First-principles data

Compound; Symmetry; Method; Remark; Net magnetic moment [μB per formula unit]
GaRh2Mn; Fm-3m, cubic; r²SCAN; other calculations of this phase find no net moment; 4.38
WTa2Ti3O14; P2_1/m, monoclinic; r2SCAN+rVV10; -; 0.00